ZnCd3STe3 [Cm, No. 8]; GGA-PBEsol; bulk modulus B: 48 GPa
TiMoC2 [R-3m]; r2SCAN meta-GGA; bulk modulus B: 310 GPa
MgIn2GeO6 [R3]; r2SCAN meta-GGA; bulk modulus B: 165 GPa
V(NH3)O2F [Pc, No. 7]; r2SCAN+D4; bulk modulus B: 33 GPa